{"formula": "Ag₂AuI₄", "sg": "P4̄2m, No. 111", "xc": "r²SCAN+rVV10", "DOS at the Fermi level (SOC included) [per eV per atom]": 0.77}
{"formula": "SrMgPt₄", "sg": "F4̄3m, No. 216", "xc": "r2SCAN meta-GGA", "DOS at the Fermi level (SOC included) [per eV per atom]": 0.95}
{"formula": "Ba2In3Ga4Sn", "sg": "P-4m2", "xc": "r2SCAN meta-GGA", "DOS at the Fermi level (SOC included) [per eV per atom]": 0.28}
{"formula": "MgAu5Sb", "sg": "P4/mmm", "xc": "r2SCAN meta-GGA", "DOS at the Fermi level (SOC included) [per eV per atom]": 0.39}
{"formula": "Sc₈Te", "sg": "P6̄2m, No. 189", "xc": "r2SCAN meta-GGA", "DOS at the Fermi level (SOC included) [per eV per atom]": 0.97}
{"formula": "Mg₂Pt₃Ge₂", "sg": "R3m, No. 160", "xc": "r2SCAN meta-GGA", "DOS at the Fermi level (SOC included) [per eV per atom]": 0.61}
{"formula": "Y2Ni2Pt5Cu", "sg": "P4/mbm", "xc": "r2SCAN meta-GGA", "DOS at the Fermi level (SOC included) [per eV per atom]": 0.52, "cohesive energy including spin-orbit coupling [eV atom⁻¹]": 5.42}
{"formula": "Sc₆Mn₂Bi", "sg": "Immm, No. 71", "xc": "r2SCAN meta-GGA", "DOS at the Fermi level (SOC included) [per eV per atom]": 0.51}